Calculated properties

compound & symmetry & method & result \\
\hline
V$_2$CrPt$_9$ & P4/mmm, No. 123 & r2SCAN & electrons per atom (filled shells, V 3d) 3.7; band centre from the Fermi level (filled shells, V 3d) -2.31 eV; electrons per atom (filled shells, Cr 3d) 4.9; band centre from the Fermi level (filled shells, Cr 3d) -1.95 eV; electrons per atom (filled shells, Pt 5d) 8.9; band centre from the Fermi level (filled shells, Pt 5d) -3.84 eV \\
SrMn(PO$_4$)$_2$ & P-1, No. 2 & r2SCAN+U & electrons per atom (filled shells, Mn 3d) 4.8; band centre from the valence band top (filled shells, Mn 3d) -4.59 eV; electrons per atom (filled shells, P 3p) 1.0; band centre from the valence band top (filled shells, P 3p) -5.38 eV; electrons per atom (filled shells, O 2p) 5.0; band centre from the valence band top (filled shells, O 2p) -3.28 eV \\
ZrRh$_2$Ir & P4/mmm, No. 123 & r2SCAN & electrons per atom (filled shells, Zr 4d) 3.0; band centre from the Fermi level (filled shells, Zr 4d) -2.98 eV; electrons per atom (filled shells, Rh 4d) 8.2; band centre from the Fermi level (filled shells, Rh 4d) -2.68 eV; electrons per atom (filled shells, Ir 5d) 7.9; band centre from the Fermi level (filled shells, Ir 5d) -2.85 eV \\
Ce$_2$Hf$_2$O$_5$Se$_2$ & I4/mmm, No. 139 & r2SCAN & electrons per atom (filled shells, Ce 5d) 1.3; band centre from the valence band top (filled shells, Ce 5d) -4.32 eV; electrons per atom (filled shells, Ce 4f) 1.2; band centre from the valence band top (filled shells, Ce 4f) -0.49 eV; electrons per atom (filled shells, Hf 5d) 1.7; band centre from the valence band top (filled shells, Hf 5d) -6.18 eV \\
PbMo$_3$O$_6$(PO$_4$)$_2$ & P2$_1$/m, No. 11 & r2SCAN+U & electrons per atom (filled shells, P 3p) 1.0; band centre from the valence band top (filled shells, P 3p) -6.71 eV; electrons per atom (filled shells, O 2p) 4.9; band centre from the valence band top (filled shells, O 2p) -4.10 eV \\
Sc$_2$Pd$_9$Te & P4/mmm, No. 123 & r2SCAN & electrons per atom (filled shells, Te 5p) 3.8; band centre from the Fermi level (filled shells, Te 5p) -5.26 eV \\
Cu$_3$PS$_4$ & Pmn2$_1$, No. 31 & r2SCAN & electrons per atom (filled shells, Cu 3d) 9.7; band centre from the valence band top (filled shells, Cu 3d) -2.15 eV; electrons per atom (filled shells, P 3p) 2.8; electrons per atom (filled shells, S 3p) 4.7; band centre from the valence band top (filled shells, S 3p) -4.57 eV \\
Sc$_3$Pd$_4$Si$_4$ & Immm, No. 71 & r2SCAN & electrons per atom (filled shells, Sc 3d) 1.9; band centre from the Fermi level (filled shells, Sc 3d) -2.24 eV; electrons per atom (filled shells, Pd 4d) 9.2; band centre from the Fermi level (filled shells, Pd 4d) -4.14 eV; electrons per atom (filled shells, Si 3p) 3.1; band centre from the Fermi level (filled shells, Si 3p) -3.45 eV \\
TiVBr$_6$ & P-31m, No. 162 & r2SCAN+U+rVV10 & electrons per atom (filled shells, Ti 3d) 2.5; electrons per atom (filled shells, V 3d) 3.7; band centre from the valence band top (filled shells, V 3d) -1.06 eV; electrons per atom (filled shells, Br 4p) 5.3; band centre from the valence band top (filled shells, Br 4p) -2.69 eV \\
C9H14O3 & P-1 & r2SCAN+rVV10 & electrons per atom (filled shells, C 2p) 2.7; band centre from the valence band top (filled shells, C 2p) -4.74 eV; electrons per atom (filled shells, H 1s) 0.6; band centre from the valence band top (filled shells, H 1s) -4.93 eV; electrons per atom (filled shells, O 2p) 4.6; band centre from the valence band top (filled shells, O 2p) -3.64 eV \\
Ni$_4$CuZn & Cmmm, No. 65 & r2SCAN & electrons per atom (filled shells, Ni 3d) 8.9; band centre from the Fermi level (filled shells, Ni 3d) -2.04 eV; electrons per atom (filled shells, Cu 3d) 9.8; band centre from the Fermi level (filled shells, Cu 3d) -3.13 eV; electrons per atom (filled shells, Zn 3d) 10; band centre from the Fermi level (filled shells, Zn 3d) -7.45 eV \\
Mg$_2$In$_5$Bi & Pbam, No. 55 & r2SCAN & electrons per atom (filled shells, In 5s) 1.4; band centre from the Fermi level (filled shells, In 5s) -4.90 eV; electrons per atom (filled shells, In 5p) 2.1; band centre from the Fermi level (filled shells, In 5p) -3.47 eV; electrons per atom (filled shells, Bi 6s) 1.8; band centre from the Fermi level (filled shells, Bi 6s) -10.90 eV \\
LaMnF$_5$ & C2/c, No. 15 & r2SCAN+U & electrons per atom (filled shells, La 5d) 0.9; band centre from the valence band top (filled shells, La 5d) -4.80 eV; electrons per atom (filled shells, La 4f) 0.2; band centre from the valence band top (filled shells, La 4f) -4.09 eV; electrons per atom (filled shells, Mn 3d) 5.1; band centre from the valence band top (filled shells, Mn 3d) -1.75 eV \\
C16H10N2OS & P-1 & r2SCAN+rVV10 & electrons per atom (filled shells, C 2p) 2.7; band centre from the valence band top (filled shells, C 2p) -4.93 eV; electrons per atom (filled shells, H 1s) 0.7; band centre from the valence band top (filled shells, H 1s) -5.97 eV; electrons per atom (filled shells, O 2p) 4.4; band centre from the valence band top (filled shells, O 2p) -5.21 eV \\
Ni$_6$Ge$_2$B & P-62m, No. 189 & r2SCAN & electrons per atom (filled shells, Ni 3d) 8.9; band centre from the Fermi level (filled shells, Ni 3d) -2.01 eV; electrons per atom (filled shells, Ge 4s) 1.4; band centre from the Fermi level (filled shells, Ge 4s) -9.91 eV; electrons per atom (filled shells, Ge 4p) 3.1; band centre from the Fermi level (filled shells, Ge 4p) -4.65 eV \\
SrCoSn$_2$ & Cmcm, No. 63 & r2SCAN & electrons per atom (filled shells, Co 3d) 8.0; band centre from the Fermi level (filled shells, Co 3d) -1.51 eV; electrons per atom (filled shells, Sn 5s) 1.5; band centre from the Fermi level (filled shells, Sn 5s) -7.43 eV; electrons per atom (filled shells, Sn 5p) 3.1; band centre from the Fermi level (filled shells, Sn 5p) -2.83 eV \\